Simulation summary

compound & symmetry & functional & result \\
\hline
InN & - & r2SCAN+rVV10 & unit cell volume 61.88 Å³; number of formula units Z 2; volume per atom 15.47 Å³ \\
Y2Mg3Cd5 & Amm2 & PET-OMat-S (machine-learned potential) & unit cell volume 496.8 Å³; number of formula units Z 2 \\
LaGa6Pd & P4/mmm & HISS & unit cell volume (8 atoms) 150.8 Å³ \\
ordered Mg0.75Hg0.25Se0.75Te0.25 & Pm & PBEsol & unit cell volume (8 atoms) 226.3 Å³ \\
AlBCS & P3m1 & LDA & unit cell volume (Z = 1) 46.00 Å³ \\
Ba2LaTaO6 & C2/m & SevenNet-0 (machine-learned potential) & unit cell volume (Z = 2) 331.8 Å³ \\
YAg3PdO4 & P4/nmm & r2SCAN & unit cell volume 285.3 Å³; number of formula units Z 2; volume per atom 15.85 Å³ \\
HfN2O6F2 & P-3m1 & HSE06+D3 & unit cell volume (Z = 1) 131.1 Å³; volume per atom 11.91 Å³ \\
gamma TiAl & - & PET-OMat-S (machine-learned potential) & unit cell volume 32.46 Å³; number of atoms in the cell 2 \\
Sn3Se & Pmm2 & SevenNet-0 (machine-learned potential) & unit cell volume (4 atoms) 115.9 Å³ \\
Fe3Pt2Ni & P3m1 & HSE06 & unit cell volume (6 atoms) 81.21 Å³; volume per atom 13.54 Å³ \\
K2Pt3Se4 & Fmmm & BEEF-vdW & unit cell volume (36 atoms) 995.9 Å³; volume per atom 27.66 Å³ \\